| Crystal | Symmetry | System | Method | Result |
|---|---|---|---|---|
| Mg3TiO5 | R-3m | - | r2SCAN meta-GGA | formation enthalpy -3.12 eV/atom |
| Pd5AlTe | P4/mmm | - | r2SCAN meta-GGA | Vzz at the Al nucleus -0.49 ×10²¹ V/m²; EFG asymmetry parameter η at the Al site 0.00; magnitude of e²qQ/h at the Al site 1.75 MHz; highest nuclear quadrupole resonance frequency of aluminum 0.524 MHz; Vzz at the Te nucleus 5.45 ×10²¹ V/m²; EFG asymmetry parameter η at the Te site 0.00 |
| BaNiC2 | Amm2 | - | r2SCAN meta-GGA | frequency ω of the strongest infrared-active mode 146 cm⁻¹; intensity of the strongest IR band 254 km/mol; infrared intensity sum 785 km/mol; highest polar longitudinal optical phonon frequency 1526 cm⁻¹ |
| MgAlIn2 | I-4m2 | under biaxial strain of +1.5% in the (001) plane | r2SCAN meta-GGA | lowest optical phonon frequency at Γ (imaginary shown as negative) 83.96 cm⁻¹ |